Calculated properties

BaSr$_2$ZrAl$_2$O$_9$ (space group P-3m1, No. 164), (0001) in-plane biaxial strain of +1% / r²SCAN+SOC / density of states within about 0.4 eV of the Fermi level 0.621 states/eV per atom / energy relative to the unstrained cell 2.361 meV/atom / mean in-plane stress, positive in tension 3.010 GPa
V$_5$Ag (space group P2/m, No. 10) / HSE12 / density of states within about 0.4 eV of the Fermi level 0.515 states/eV per atom
CoPd3Ge2 (space group P3m1), on the lattice of CoNi3Ge2 / r2SCAN / density of states within about 0.4 eV of the Fermi level 0.442 states/eV per atom
Nb$_5$V$_3$C$_3$N$_5$ (space group P3m1, No. 156), substitutional oxygen impurity at the nitrogen site (O$_{N}$) (site 3 of 5), 5% O doping / PBEsol+U / density of states within about 0.4 eV of the Fermi level 0.491 states/eV per atom
NbW$_2$Mo$_8$ (space group C2/m, No. 12), (001) in-plane biaxial strain of +2.4% / LDA / density of states within about 0.4 eV of the Fermi level 0.603 states/eV per atom
Co2TiHfB6 (space group Amm2), 1 + 1 superlattice / r2SCAN / density of states within about 0.4 eV of the Fermi level 0.221 states/eV per atom
La2Pt3Zn4In (space group P-4m2), neutral In-on-La antisite, 30-atom cell / r²SCAN+D3(BJ)-ATM / density of states within about 0.4 eV of the Fermi level 0.478 states/eV per atom
TiNbWAl (space group Cmm2, No. 35) / rSCAN / density of states within about 0.4 eV of the Fermi level 0.537 states/eV per atom